formula & symmetry & system & functional & remark & result \\
\hline
CuAu-ordered Ga$_{0.5}$Al$_{0.5}$As & - & Ga$_{Al}$ center, in the growth limit that most favours this defect & r2SCAN with HSE06 band edges & - & defect formation energy of the 0 charge state for E$_F$ at the valence band edge -0.01 eV \\
MnCo$_2$Ge$_2$ & #164 & - & r²SCAN & - & calculated density 7.91 g/cm³; E$_{hull}$ (compound itself excluded from the hull) 140 meV/atom; cohesion energy 4.17 eV atom⁻¹; electronic density of states at the Fermi level N(E$_F$) 0.50 per eV per atom \\
La$_5$Ti$_2$O$_{12}$ & #12 & - & HSE & - & computed band gap 0.00 eV \\
CsCl-type LiAg & Pm-3m & holes & HSE06 with spin–orbit coupling & - & Seebeck coefficient α for a doping density of 1e+18/cm³ at 900 K -8 μV K⁻¹; Seebeck coefficient α for a doping density of 1e+19/cm³ at 900 K -8 μV K⁻¹; Seebeck coefficient α for a doping density of 1e+20/cm³ at 900 K -8 μV K⁻¹; Seebeck coefficient α for a doping density of 1e+21/cm³ at 900 K -8 μV K⁻¹ \\
CaMnO$_2$ & #166 & (10-14) face & r2SCAN+U & - & surface energy per unit area 0.74 J/m² \\
La4YC10 & Fmmm & - & r²SCAN & - & average Bader charge of La 1.84 e; average Bader charge of Y 2.00 e; average Bader charge of C -0.93 e \\
CB$_4$Cl$_6$O & #160 & - & r2SCAN+rVV10 & doubtful & directional harmonic mean hole mass ⟨1/m$_h$*⟩⁻¹ 5.842 m₀ \\
LiGaSSe & #24 & biaxial ε$_∥$ = -3%, (010) plane & GGA-PBEsol & - & lowest optical phonon frequency at Γ (imaginary shown as negative) 83.09 cm⁻¹ \\
TaNb$_6$Bi & #200 & - & r²SCAN & metallic, and in good metals electrons carry most of the heat & bulk modulus divided by modulus of rigidity 2.12; speed of longitudinal sound waves 5.20 km s⁻¹; transverse acoustic velocity 2.80 km s⁻¹; mean sound speed 3.12 km s⁻¹; θ$_D$ 350 K; glass limit of κ$_{lat}$ 0.85 W/m·K \\
Sr$_8$As$_5$I & #82 & - & HSE & - & computed band gap 2.13 eV \\
Ni$_2$Cu$_2$Zn & #12 & - & r²SCAN & - & ε$_1$ at 633 nm -7.5; imaginary permittivity ε″ at 633 nm 18 \\
Nd2Ti2O7 & P21 & - & GGA-PBEsol & - & high-frequency dielectric constant 5.60 \\